DFT results

W₁₅Li₁₃N₂₈ in R-3
functional: r²SCAN
cell volume (hexagonal axes, 168 atoms): 1640 Å³
volume per atom: 9.760 Å³

body-centered cubic elemental silver
functional: GGA-PBE
unit cell volume (2 atoms): 35.63 Å³

silver aluminum disulfide (AgAlS₂) in R-3m
functional: GGA-PBEsol
conventional cell volume (hexagonal axes): 231.3 Å³
number of formula units Z: 3

Cd(CN)2 in P-43m
functional: r²SCAN
cell volume: 263.2 Å³
number of atoms in the cell: 10
volume per atom: 26.32 Å³

Ga₄SiC₄ in P6₃mc
functional: r²SCAN
cell volume V: 214.5 Å³
number of atoms in the cell: 18
volume per atom: 11.92 Å³

HgCu₂SiSe₂Te₂ in Aem2
functional: r²SCAN
unit cell volume (Z = 4): 815.0 Å³
volume per atom: 25.47 Å³

PdIrZr₂ in Amm2
functional: r²SCAN
cell volume (8 atoms): 148.5 Å³
volume per atom: 18.56 Å³

rock-salt hafnium mononitride
functional: GGA-PBE
cell volume V (8 atoms): 94.07 Å³
volume per atom: 11.76 Å³

U₃NaCs₃Se₈ in R-3m
functional: r2SCAN+rVV10
conventional cell volume (hexagonal axes): 1545 Å³
number of formula units Z: 3

nickel diantimonide (NiSb₂) in Pa-3
functional: r2SCAN+rVV10
cell volume (12 atoms): 243.6 Å³

Ba2SrI6 in P-62m
functional: PET-OMat-S (machine-learned potential)
unit cell volume: 375.1 Å³
number of formula units Z: 1

C₁₀H₆N₂Se₂ in P-1
functional: r2SCAN+D3(BJ)
cell volume (40 atoms): 505.6 Å³

W2Mo2GeSi7 in P4mm
functional: HSE
cell volume V: 161.9 Å³
number of formula units Z: 1

Co₃Sc₂Ge in P6₃/mmc
functional: GGA-PBEsol
cell volume (12 atoms): 161.8 Å³

ZrTiZnIn in P4mm
functional: r²SCAN
conventional cell volume: 75.08 Å³
number of formula units Z: 1

La4ScGa3O12 in P-1
functional: HSE
volume of the unit cell: 243.4 Å³
number of atoms in the cell: 20
volume per atom: 12.17 Å³

IrSeI in F-43m
functional: optB86b-vdW
cell volume (48 atoms): 1298 Å³
volume per atom: 27.04 Å³

rubidium lithium molybdate (RbLiMoO₄) in I-4
functional: PET-OMat-S+D3(BJ) (machine-learned potential)
conventional cell volume (Z = 2): 257.6 Å³

MnLaN₂ in C2
functional: r²SCAN
conventional cell volume (Z = 6): 356.2 Å³

Be3Hg2ZnS6 in P3m1
functional: GGA-PBEsol
unit-cell volume: 219.5 Å³
number of atoms in the cell: 12

NiMoAl₂ in Cmmm
functional: HSE
conventional cell volume: 106.7 Å³
number of formula units Z: 2

Sn₄PtCo in P4/mmm
functional: GGA-PBEsol
unit cell volume (Z = 1): 124.1 Å³

RhTi₂ in I4/mmm
functional: PET-OMAD-S (machine-learned potential)
volume of the unit cell: 88.97 Å³
number of formula units Z: 2

MnNi3Co3Pt in P4mm
functional: HSE
remark: doubtful: the cell isn't fully relaxed
unit cell volume (8 atoms): 100.9 Å³

AuCuDy₂ in Fm-3m
functional: PBEsol+U
cell volume V: 342.6 Å³
number of formula units Z: 4

ReWS₄ in P-3m1
functional: r2SCAN+D3(BJ)
volume of the conventional unit cell: 214.1 Å³
number of formula units Z: 2

In₂V₄CO in P-3m1
functional: HISS
volume of the unit cell: 106.1 Å³
number of atoms in the cell: 8
volume per atom: 13.26 Å³

Zn6Se5Te in P3m1
functional: r²SCAN
conventional cell volume: 284.4 Å³
number of atoms in the cell: 12

tetrasulfur tetranitride (S₄N₄) in I-42m
functional: r²SCAN
unit cell volume: 324.8 Å³
number of atoms in the cell: 16
volume per atom: 20.30 Å³

Pt2S3Se in P3m1
functional: PBE+D3(BJ)
volume of the unit cell (6 atoms): 114.8 Å³
volume per atom: 19.13 Å³

WIn₂SrTe₆ in P-1
functional: r²SCAN
unit cell volume (80 atoms): 3339 Å³

VNiGe in Pnma
functional: r²SCAN
conventional cell volume (12 atoms): 158.0 Å³
volume per atom: 13.17 Å³